Computed values

NaGdSe2 [R-3m, no. 166], -2.4% biaxial strain in the (0001) plane by PBEsol0 (remark: without LO-TO splitting) => ω_max(Γ) 199 cm^-1